DFT results

## monoclinic MoCaSiO₅ (C2/c)
r2SCAN+U results
calcium electric field gradient (Vzz): 5.61 ×10²¹ V/m²
quadrupole asymmetry parameter for calcium: 0.43
magnitude of the Ca quadrupole coupling constant: 5.53 MHz
highest Ca NQR frequency: 1.16 MHz
molybdenum electric field gradient (Vzz): 12.7 ×10²¹ V/m²
quadrupole asymmetry parameter for molybdenum: 0.56

## cubic SrPo (Fm3̄m), temperature: 300
Boltzmann equation in PET-MAD, on a structure that the potential relaxed and DFT didn't results
ratio of coherences' conductivity κC to total lattice thermal conductivity at 300 K (Boltzmann equation, machine-learned force field): 1.00 %
four-phonon scattering fraction for heat-carrying phonons at 300 K (BTE, MLIP): 14.0 %
thermal-conductivity-weighted median phonon mean free path at 300 K from the BTE with a machine-learning interatomic potential: 27.1 nm
lattice thermal conductivity along the a axis at 300 K from the Boltzmann transport equation with a machine learning interatomic potential: 6.02 W/m-K
bb component of the lattice thermal conductivity tensor at 300 K (BTE with MLIP force constants): 6.02 W/m-K
κph ∥ c (300 K, BTE, ML potential): 6.02 W/m-K

## cubic ZnGa₂O₄(110) with a hexagonal Zr₅Al₃C(101̄0) overlayer
r2SCAN+rVV10 results
remark: this method failed a lab check: work of separation
separation work: 2.86 J/m2

## orthorhombic Cu₂AuNi₃Sb₂ (Amm2)
MACE-MPA-0 (machine-learned potential) results
lowest optical-branch frequency at the BZ center (negative for an imaginary mode): 58.05 cm-1

## BeB2O4 (Pna21)
DD-r2SCANH results
Eg^dir − Eg (DD-r2SCANH): 0.11 eV

## rhombohedral IrZnF₆ (R3̄)
r²SCAN results
mean atomic volume: 12.4 Å3/atom

## half-Heusler HfIrSb (F-43m), (100) surface, ending in half a plane of Ir over HfSb
r²SCAN results
specific surface energy: 2.03 J/m2

## orthorhombic NiCrP (Pnma), Si as a dilute alloying solute
r²SCAN results
remark: it replaces P; with a chemical potential of -1.84 eV for the replaced atom
heat of solution with respect to the pure elemental solute: -1.24 eV